With DFT (r2SCAN), we obtain for Fe5W3 (P4/mmm) (at 4.5 GPa) a length of lattice vector a of 2.974 Å, a c-axis lattice parameter of 11.63 Å, a ρ_calc of 13.41 g/cm^3, a nearest-neighbor distance averaged over all atoms of 2.532 Å, a minimum distance from W to its nearest neighbors of 2.574 Å and a longest W–neighbour distance in the first coordination sphere of 3.029 Å.
Calculations on In2ZnGeO6 (R3) with DFT (r2SCAN) yield a length of lattice vector a of 5.273 Å and a c-axis lattice parameter of 13.93 Å.
With DFT (r2SCAN), we obtain for ScRuZn5 (P4/mmm) (-2.4% biaxial strain in the (001) plane) a length of lattice vector a of 4.235 Å, a c-axis lattice parameter of 6.385 Å, a ρ_calc of 6.858 g/cm^3, a nearest-neighbor distance averaged over all atoms of 2.592 Å, a minimum distance from Sc to its nearest neighbors of 2.819 Å and a longest Sc–neighbour distance in the first coordination sphere of 3.192 Å.
With DFT (r2SCAN), we obtain for Ni6Sc4SiGe (P-3m1) a length of lattice vector a of 4.983 Å, a c-axis lattice parameter of 7.745 Å, a ρ_calc of 6.309 g/cm^3, a nearest-neighbor distance averaged over all atoms of 2.526 Å, a minimum distance from Ge to its nearest neighbors of 2.457 Å and a longest Ge–neighbour distance in the first coordination sphere of 2.457 Å.